Simulation summary

compound	symmetry	theory	result
C₆H₁₄Cl₆N₂Pt	R3̄m	r²SCAN+rVV10	occupation n_2p per N atom 3.2; N 2p-band center vs. VBM (occupied states) -7.63 eV; occupation n_1s per H atom 0.6; H 1s-band center vs. VBM (occupied states) -5.77 eV; occupation n_5d per Pt atom 8.0; Pt 5d-band center vs. VBM (occupied states) -3.26 eV
CsK₂PdO₂	Pnnm	r²SCAN+rVV10	electron effective mass m* 9.80 m₀